Simulation summary

Within DFT (r2SCAN), LaAu2 (I41/amd) is found to have a formation energy per atom of -0.8 eV per atom.